First-principles data

MACE-MPA-0 (machine-learned potential) run on Zr2Mo2InTe8 (Imm2) finished: unit cell volume = 747.5 Å³, number of atoms in the cell = 26, volume per atom = 28.75 Å³
r2SCAN meta-GGA run on rhombohedral ScGaO₃ (R3c) finished: unit cell volume (hexagonal axes) = 317.9 Å³, number of formula units Z = 6, volume per atom = 10.60 Å³
PET-OMat-S (machine-learned potential) run on tetragonal Ru₁₂AlGa₂ (I4/m) finished: unit-cell volume (30 atoms) = 418.4 Å³
r2SCAN meta-GGA run on tetragonal NaBa₄Ga₂B₈O₁₈Br₃ (P4₂nm) finished: cell volume = 1037 Å³, number of atoms in the cell = 72
GGA-PBEsol run on tetragonal BaMnPAs (I4/mmm) finished: unit cell volume = 354.5 Å³, number of formula units Z = 4
r2SCAN+rVV10 run on ReNBr3 (P-1) finished: volume of the unit cell (20 atoms) = 533.4 Å³
PET-MAD-S 1.6 (machine-learned potential) run on NaCl-type baria finished: unit-cell volume (Z = 4) = 170.1 Å³
GGA-PBEsol run on monoclinic PbSiC (Cm) finished: unit cell volume = 259.5 Å³, number of formula units Z = 4
rigid-ion Morse (force field) run on monoclinic tin(IV) oxide (C2/c) finished: unit cell volume (Z = 8) = 402.6 Å³
r2SCAN meta-GGA run on CuBiS2 (Pnma) finished: volume of the conventional unit cell (Z = 4) = 351.9 Å³, volume per atom = 22.00 Å³
PET-MAD-S 1.6 (machine-learned potential) run on cubic CaLa₂Se₄ (Fd3̄m) finished: volume of the unit cell = 1918 Å³, number of atoms in the cell = 56
PBE+D4 run on rhombohedral MgCdS₂ (R3̄m) finished: unit cell volume (hexagonal axes) = 224.9 Å³, number of formula units Z = 3, volume per atom = 18.74 Å³